First-principles data

LaO2 (C2/m) was studied in r2SCAN, where its unit cell volume equals 565.2 Å³ and its number of formula units Z equals 12.

NaCaC8 (Cmmm) was studied in r2SCAN+rVV10, where its unit cell volume (20 atoms) equals 199.8 Å³.

Within PBEsol, NiAgAl2 (R-3m) is found to have a unit cell volume (hexagonal axes, Z = 3) of 170.0 Å³.

As3Ga5InP3 (Cm) was studied in PET-OMat-S (machine-learned potential), where its unit cell volume equals 557.1 Å³ and its number of formula units Z equals 2.

S4Sc3 (C2/m) was studied in HSE06, where its unit cell volume (14 atoms) equals 280.0 Å³.

GeSb2Te4 (I-4m2) was studied in PBEsol, where its unit cell volume equals 430.1 Å³ and its number of formula units Z equals 2.

Within r2SCAN, Nb2Co3Ga2 (R3m) is found to have a unit cell volume (hexagonal axes) of 293.8 Å³, a number of formula units Z of 3 and a volume per atom of 13.99 Å³.

Within PBE+D3, K2Mn(SO4)2·2H2O (P-1) (remark: D3 may have made this false) is found to have a unit cell volume (Z = 2) of 454.1 Å³.

CaPt2ScZn2 (P-3m1) was studied in r2SCAN, where its unit cell volume equals 115.1 Å³ and its number of atoms in the cell equals 6.

Within r2SCAN+rVV10, Nb2O6Sr (Fm-3m) is found to have a unit cell volume (36 atoms) of 492.8 Å³ and a volume per atom of 13.69 Å³.

Within HISS, AgMoZr2 (P4/mmm) is found to have a unit cell volume of 78.52 Å³ and a number of formula units Z of 1.

Within PBEsol, Cd4MgSeTe4 (P1) is found to have a unit cell volume of 327.7 Å³ and a number of formula units Z of 1.